Simulation summary

[r2SCAN with HSE06 band edges] In2O3 [Pbcn], In vacancy, in the growth that favours it most (remark: further charges may be stable): formation energy with Fermi level at valence band top (charge +3) = 2.67 eV, formation energy with Fermi level at valence band top (charge +2) = 2.95 eV, formation energy with Fermi level at valence band top (charge +1) = 3.99 eV, formation energy with Fermi level at valence band top (charge 0) = 5.65 eV, formation energy with Fermi level at valence band top (charge -1) = 7.29 eV
[r2SCAN] B6Nb3W2 [Cmmm, no. 65]: shear modulus = 210 GPa, Young's modulus = 514 GPa, Poisson ratio = 0.23, density = 10.3 g/cm³, hydrostatic bulk modulus = 312 GPa, universal anisotropy index = 0.13
[r2SCAN] Ba6PtCu [R-3]: energy of formation = -0.27 eV/atom
[r2SCAN] SrErF5 [C2/c]: energy of formation = -4.43 eV/atom
[r2SCAN] Fe2Ni3Pd [P4/mmm]: net moment = 1.35 μB/atom
[r2SCAN] FeGaPtRu [F-43m, no. 216]: states at the Fermi level per eV per atom of its element (Fe 3d) = 0.66, states at the Fermi level per eV per atom of its element (Ru 4d) = 0.28, states at the Fermi level per eV per atom of its element (Pt 5d) = 0.26, states at the Fermi level per eV per atom of its element (Ga 4s) = 0.013, states at the Fermi level per eV per atom of its element (Ga 4p) = 0.16
[r2SCAN + spin-orbit coupling] Ba6Ge2NF [P21/c], holes (remark: The undoped crystal's own electrons and holes change the coefficient by 10 μV/K or more up to 10¹⁸ per cm³ at 600 K and up to 10¹⁹ at 900 K, and the second set's often at heavier doping and lower temperature too. Those values hang on the gap, and on giving electrons and holes the same relaxation time. r2SCAN usually makes a gap too narrow. HSE06 gives these bands a gap of 0.78 eV): Seebeck coefficient at 900 K (doping 1e+18 per cm³) = 27 μV/K, Seebeck coefficient at 900 K (doping 1e+19 per cm³) = 331 μV/K, Seebeck coefficient at 900 K (doping 1e+20 per cm³) = 345 μV/K, Seebeck coefficient at 900 K (doping 1e+21 per cm³) = 158 μV/K
[r2SCAN] Ba2Sr6Ca3 [R-3m]: density = 2.54 g/cm³
[r2SCAN] Au3Bi4La3 [I-43d, no. 220], external pressure of 0.5 GPa: volume = 27.9 Å³/atom
[r2SCAN] tetragonal AsCuMn (001), outermost layer Mn, subsurface As: work function = 3.35 eV
[r2SCAN] Ag3C6K2Rb [C2/m, no. 12]: transverse speed of sound in a polycrystal = 2.180 km/s, elastic Debye temperature = 248.0 K
[r2SCAN] Ge2O7Sn2 [P-1, no. 2]: shear modulus = 41.1 GPa, Young's modulus = 106 GPa, Poisson ratio = 0.29, density = 5.48 g/cm³, hydrostatic bulk modulus = 82.4 GPa, universal anisotropy index = 0.89